Simulation summary

Task: estimate the HSE06 result for Ta$_2$Nb$_7$ [C2/m] (+1% (100) biaxial strain).
Answer: computed band gap 0.0 eV

Q: What does r2SCAN give for Ti$_6$ZnBi [P$\bar{6}$m2]?
A: The electrons per atom (filled shells, Bi 6p) is 3.8 and the band centre from the Fermi level (filled shells, Bi 6p) is -4.19 eV.

Task: estimate the r2SCAN result for Mg$_2$AlNbO$_6$ [R3].
Answer: volume 10 Å³ per atom

Task: estimate the r2SCAN result for the (102) surface of Nb2Fe2GeSi [Pmc21].
Answer: surface energy 2.0 J/m²

Q: What does r2SCAN+rVV10 give for R-3m PtCoO2(01-12) on P4/mmm TiAlN2(110) [rock salt (100)]?
A: The work of separation is 2.87 J/m², the shortest distance across is 1.83 Å and the contact potential is 2.62 eV.

Q: What does r2SCAN+rVV10 give for K$_2$SiO$_2$(OH)$_2$·5H$_2$O [P2$_1$]?
A: The energy above hull is 0.0 meV/atom, the cohesive energy is 3.98 eV/atom and the density is 1.92 g/cm³.

Q: What does r2SCAN give for V3GaC [Cmcm]?
A: The resistivity rise at 300 K is 0.39 % per K, the resistivity at 77 K is 8.3 μΩ cm, the resistivity of 8nm wire along best of three axes at 300 K is 70 μΩ cm, the current weighted mean free path at 300 K is 2.7 nm, the Drude lifetime at 300 K is 9.2 fs and the electronic thermal conductivity by Wiedemann Franz at 300 K is 10 W/(m K).

Task: estimate the r2SCAN+rVV10 result for La$_7$BiBr$_{12}$ [R$\bar{3}$m].
Answer: electrons per atom (filled shells, Bi 6p) 3.8, band centre from the Fermi level (filled shells, Bi 6p) -2.19 eV, electrons per atom (filled shells, Br 4p) 5.3 and band centre from the Fermi level (filled shells, Br 4p) -5.35 eV

Task: estimate the r2SCAN+rVV10 with HSE06 band edges result for tetragonal Cu$_2$ZnSnSe$_4$(100)/cubic ZnSe(100).
Answer: valence offset (film less substrate) 0.70 eV and conduction offset (film less substrate) -0.88 eV

Q: What does r2SCAN+rVV10 and r2SCAN give for CdGaSbSe [R3m]?
A: The mean longitudinal polar phonon is 25 meV.

Q: What does r2SCAN+rVV10 give for Ag$_2$HgSnSe$_4$ [Pmn2$_1$]?
A: The computed band gap is 0.0 eV.

Task: estimate the r2SCAN result for K$_2$CaTiSe$_4$ [P$\bar{1}$] (ordered P$\bar{1}$ structure).
Answer: density 3.733 g/cm³, mean distance to the nearest neighbour 2.777 Å, lattice constant a 8.207 Å, lattice constant b 8.876 Å and lattice constant c 10.59 Å

Q: What does SCAN+rVV10 give for TaNb$_3$S$_8$ [Imm2] (at a pressure of 1.5 GPa)?
A: The density of states within about 0.4 eV of the Fermi level is 0.647 states/eV per atom.

Task: estimate the r2SCAN+rVV10 result for K4ZnP2 [R-3m] (at 300 K).
Answer: lattice thermal conductivity 1.6 W/(m K), isotopically pure lattice thermal conductivity 1.6 W/(m K), lattice thermal conductivity in 100 nm grains 1.2 W/(m K), lattice thermal diffusivity 1.3 mm²/s, isochoric heat capacity 1.18 MJ/(m³ K) and heat capacity weighted anharmonic linewidth percent of frequency 4.3

Task: estimate the PET-OMat-S (machine-learned potential) result for La$_2$NiPd [P4/mmm] (remark: without LO-TO splitting).
Answer: highest zone-center phonon 123 cm⁻¹

Task: estimate the HSE06 with spin–orbit coupling result for electrons in PdP2O6 [Pmna] (remark: The electrons are so heavy that they may hop rather than move in bands, which the calculation assumes).
Answer: Seebeck coefficient at 300 K (doping 1e+18 per cm³) -725 μV/K, Seebeck coefficient at 300 K (doping 1e+19 per cm³) -527 μV/K, Seebeck coefficient at 300 K (doping 1e+20 per cm³) -330 μV/K and Seebeck coefficient at 300 K (doping 1e+21 per cm³) -140 μV/K